SnSiO4 (space group P63) was studied in PBEsol (remark: doubtful: the cell and its end members may not have kept one structure), where its energy of mixing from SiO2 and SnO2 in the P6322 structure equals 8.695 meV/atom.